Calculations on MgCdCo₄O₆ (P3m1) with CHGNet 0.3.0 (machine-learned potential) yield a conventional cell volume of 155.9 Å³, a number of formula units Z of 1 and a volume per atom of 12.99 Å³.

Calculations on Y₅Hg₃ (P6₃/mcm) with r²SCAN+rVV10 yield a unit cell volume of 436.2 Å³ and a number of formula units Z of 2.

Calculations on Sr₄PS₂Cl (I4/mmm) with r²SCAN+rVV10 yield a unit cell volume (16 atoms) of 448.2 Å³.

Calculations on Pb₂Ta₂O₇ (C2/c) with r²SCAN+rVV10 yield a unit-cell volume (Z = 4) of 624.4 Å³.

With MACE-MPA-0 (machine-learned potential), we obtain for AuTlS₂ (P4/mbm) a conventional cell volume of 217.3 Å³ and a number of atoms in the cell of 8.

With HSE06+D3(BJ), we obtain for ZrSn2S2Se4 (P3m1) a volume of the unit cell of 211.1 Å³ and a number of formula units Z of 1.

Calculations on WPtS2Se2 (C2/m) with vdW-DF3-opt2 yield a volume of the conventional unit cell (Z = 2) of 243.7 Å³ and a volume per atom of 20.31 Å³.

With DFT (PBEsol), we obtain for LaCuAs (Cmcm) a cell volume V (Z = 4) of 249.2 Å³.

Calculations on BaMg₄Ag₂ (R-3m) with DFT (r2SCAN) yield a unit cell volume (hexagonal axes) of 548.7 Å³ and a number of atoms in the cell of 21.

With hybrid DFT (HSE06), we obtain for TlGe3SbTe5 (Cm) a unit-cell volume (Z = 2) of 613.2 Å³ and a volume per atom of 30.66 Å³.

Calculations on LaBi₆Se₂ (P-3m1) with r²SCAN+rVV10 yield a volume of the unit cell (9 atoms) of 303.8 Å³.

With r²SCAN+rVV10, we obtain for V5Ta (P-62m) a unit cell volume of 86.23 Å³ and a number of formula units Z of 1.

With hybrid DFT (HSE06), we obtain for TaMoN₂ (P2) a unit cell volume (Z = 1) of 41.10 Å³.

Calculations on AgLiIn₂Te₄ (I-4) with DFT (r2SCAN) yield a cell volume V (Z = 2) of 538.4 Å³.

With DFT (PBEsol), we obtain for Ba2SnTe3 (P-3m1) a cell volume V (6 atoms) of 229.8 Å³.

Calculations on Mg₄In₅Ga (P-1) with PET-OMat-S (machine-learned potential) yield a unit cell volume of 234.6 Å³ and a number of formula units Z of 1.

With r²SCAN+rVV10, we obtain for FeTaSe3 (C2/m) a unit cell volume of 450.2 Å³ and a number of formula units Z of 4.

Calculations on Hf₂CoAl₃ (Cmmm) with DFT (PBEsol) yield a unit cell volume of 194.1 Å³ and a number of atoms in the cell of 12.

Calculations on Cd₃ZnTe₂S₂ (Pmm2) with vdW-DF-cx yield a unit cell volume of 226.6 Å³, a number of formula units Z of 1 and a volume per atom of 28.32 Å³.

Calculations on RbGeBi (P6₃mc) with N12 yield a unit cell volume (Z = 2) of 218.7 Å³.

Calculations on InI (Cmcm) with PET-MAD-S 1.6 (machine-learned potential) yield a unit cell volume of 297.4 Å³, a number of formula units Z of 4 and a volume per atom of 37.17 Å³.

Calculations on NiFeF₅ (P-1) with DFT (r2SCAN) yield a volume of the unit cell (Z = 2) of 159.2 Å³.

With r²SCAN+rVV10, we obtain for PdF₄ (P2/c) a volume of the conventional unit cell (Z = 2) of 130.8 Å³.

With DFT (r2SCAN), we obtain for Ba₂Mn₃As₂Te₂ (P-4m2) a unit-cell volume of 254.2 Å³ and a number of atoms in the cell of 9.

Calculations on CaYMg6 (Amm2) with DFT (r2SCAN) yield a volume of the conventional unit cell (Z = 2) of 414.9 Å³.

Calculations on HgZn₆Te₇ (R3m) with DFT (PBEsol) yield a cell volume (hexagonal axes, 42 atoms) of 1212 Å³.

Calculations on Ga₂S₂Te (I4₁md) with WC yield a conventional cell volume of 508.9 Å³, a number of formula units Z of 4 and a volume per atom of 25.45 Å³.

With r²SCAN+rVV10, we obtain for TiWPtAl₅ (Pmm2) a unit cell volume of 120.1 Å³, a number of atoms in the cell of 8 and a volume per atom of 15.01 Å³.

With DFT (r2SCAN), we obtain for NaCd₂InS₄ (Amm2) a unit cell volume of 417.8 Å³ and a number of formula units Z of 2.

With DFT (PBEsol), we obtain for Al₆Si₅ (R-3c) a cell volume V (hexagonal axes, 66 atoms) of 1261 Å³.

With DFT (PBEsol), we obtain for Ti6RhNi (Pm-3) a unit cell volume (8 atoms) of 118.8 Å³.

Calculations on ordered Hg₀.₂₅Zn₀.₇₅S₀.₅Te₀.₅ (P3m1) with SevenNet-l3i5 (machine-learned potential) yield a unit cell volume of 212.3 Å³ and a number of atoms in the cell of 8.